Simulation summary

HSE06 run on InRuBa2O6 [Fm-3m, #225], biaxial ε_∥ = +1.5%, (111) plane (remark: not the ground state) finished: largest on-site spin moment = 1.839 μB, elastic strain energy = 5.565 meV per atom, average in-plane stress (tensile positive) = 4.254 GPa
r2SCAN run on MnCuNaSe2 [Cm, #8] finished: largest on-site spin moment = 4.249 μB
r2SCAN+D3(BJ)-ATM run on V2BeO6 [C2, #5], neutral O vacancy defect (site 1 of 3), supercell of 36 atoms (remark: doubtful: differences from other cells or methods may come from unequal k-meshes, smearings or other settings) finished: largest on-site spin moment = 0.746 μB
HSE06 run on Cu4P2O9 [Pnma, #62], fixed Ni4P2O9 cell finished: largest on-site spin moment = 0.783 μB
LDA run on CoCa3O [Pm-3m, #221], 120° spiral magnetic order finished: largest on-site spin moment = 1.098 μB, relative energy vs. the run started with all spins parallel = 23.25 meV per Co atom
r2SCAN run on MnZn2CoSe4 [P-42m], -0.75% uniaxial strain along [001] finished: largest on-site spin moment = 4.290 μB, elastic strain energy = 0.192 meV per atom, axial stress under uniaxial loading (tensile positive) = -0.357 GPa
optB86b-vdW+SOC run on TiKCs2F6 [Fm-3m, #225] finished: largest on-site spin moment = 0.909 μB, maximum on-site orbital magnetic moment (absolute value) = 0.095 μB
PBEsol run on (100) NiY2BaO5 surface [Immm, #71], 3.7 Å thick film (remark: not the ground state) finished: largest on-site spin moment = 1.457 μB